Simulation summary

When zinc blende CdTe (uniaxial strain ε = +0.8% along [110]) is calculated with MS2, the E(ε) − E(0) is 0.252 meV atom⁻¹ and the uniaxial stress (tension positive) is 0.308 GPa.
We ran r²SCAN on MgLu2GeO6 (space group R3, no. 146) (+1.2% (0001) biaxial strain) and found that its E(ε) − E(0) is 3.907 meV atom⁻¹ and its half-trace of the in-plane stress tensor (compression negative) is 4.660 GPa.